Simulation summary

compound & symmetry & case & theory & remark & mean electron mass [m_e] \\
\hline
C₈H₁₈P₂O₄ & No. 12 & - & rVV10 & doubtful & 3.11 \\
C₁₆H₁₂N₂O₈PtS₄ & No. 2 & at 6 gigapascals & HISS+SOC & - & 0.97 \\